DFT results

crystal  symmetry  method  result
Mg(H2PO2)2·6H2O  P42/nmc  r²SCAN+rVV10  hole mass (in the ab plane) 6.7 m_e; hole mass (along c) 5.3 m_e
NpCdTl<sub>2</sub>Cl<sub>8</sub>  P2/m, #10  r²SCAN+rVV10  hole mass (at 2° from the normal to the ab plane) 1.5 m_e; hole mass (along b) 2.0 m_e; hole mass (at 2° from a) 5.5 m_e
C14H13NO2  P-1  r²SCAN+rVV10  hole mass (along [011]) 2.2 m_e; hole mass (at 16° from [110]) 16 m_e
CaBaAsH  P6<sub>3</sub>mc, #186  r²SCAN+rVV10  hole mass (in the ab plane) 2.4 m_e; hole mass (along c) 1.6 m_e
Hg3BeTe4  I-42m  r²SCAN+rVV10  hole mass (in the ab plane) 0.43 m_e; hole mass (along c) 0.42 m_e
Hf<sub>2</sub>ZnSrN<sub>4</sub>  Cmcm, #63  DFT-r2SCAN  hole mass (along a) 0.45 m_e; hole mass (along c) 1.0 m_e; hole mass (along b) 1.5 m_e
C<sub>6</sub>H<sub>18</sub>HgMnN<sub>4</sub>Sb<sub>2</sub>Se<sub>5</sub>  P-1, #2  r²SCAN+rVV10  hole mass (at 3° from [1−10]) 2.6 m_e; hole mass (at 13° from c) 6.5 m_e; hole mass (at 31° from [11−1]) 16 m_e
GaZn<sub>2</sub>NaCl<sub>6</sub>  C2/c, #15  r²SCAN+rVV10  hole mass (at 15° from the normal to the bc plane) 1.1 m_e; hole mass (along b) 5.2 m_e; hole mass (at 15° from c) 17 m_e
SrVO<sub>5</sub>SeF  Pbca, #61  DFT-r2SCAN  hole mass (along b) 2.5 m_e; hole mass (along c) 4.1 m_e; hole mass (along a) 5.7 m_e
Fr2K5O2Cl3  I4/mmm  r²SCAN+rVV10  hole mass (in the ab plane) 1.4 m_e; hole mass (along c) 32 m_e